Simulation summary

When MnCo3Ge2 (#164) is calculated with DFT-r2SCAN, the net moment is 6.09 μB/formula unit.
When BaRh2O4 (R-3m) is calculated with DFT-r2SCAN, the total magnetic moment is 0.00 μB/formula unit.
We ran PBE0 on FeB-type TiB and found that its total magnetic moment per formula unit is 0.00 μB.
We ran r2SCAN+rVV10 on HfNi8InGa6 (#221) and found that its total magnetic moment is 0.00 μB per formula unit.
When Ti3VZn2 (P4/mmm) is calculated with DFT-r2SCAN, the magnetic moment is 0.00 μB/formula unit.
When hexagonal W2N3 is calculated with r2SCAN+D4, the total spin moment is 0.00 μB per formula unit.
We ran DFT-PBEsol on CaMnIrGe2 (#119) (remark: other calculations of this phase find no net moment) and found that its total spin moment is 2.55 μB/formula unit.
We ran DFT-r2SCAN on Nb2BC (#63) and found that its magnetic moment is 0.00 μB/formula unit.